DFT results

We ran r²SCAN+U on VZnF6 in C2/m, monoclinic and found that its formation energy relative to the convex hull is 5 meV atom⁻¹ and its density is 3.66 g/cm^3.